crystal & space group & method & result \\
\hline
AlAuCu$_2$Se$_4$ & I$\bar{4}$2m, #121 & r2SCAN & average interband dielectric loss factor ε″ over the 800–2500 nm band 14 \\
Rh$_2$CoV & P4/mmm, #123 & r2SCAN & average volume of vanadium atoms by Bader partitioning 9.2 Å^3; average volume of cobalt atoms by Bader partitioning 11.1 Å^3; average volume of rhodium atoms by Bader partitioning 15.7 Å^3 \\
Ca$_2$Si & P6$_3$/mmc, #194 & r2SCAN & density of electronic states at ε$_F$ 0.064 per eV per atom \\
ordered GaP$_{0.2}$As$_{0.4}$Sb$_{0.4}$ & R3m, #160 & r2SCAN & density ρ 5.211 g/cm³; average distance from each atom to its closest neighbor 2.465 Å; a-axis lattice constant 4.113 Å; c-axis lattice parameter 50.43 Å; avg. NN distance at the Ga site (4 neighbors) 2.522 Å \\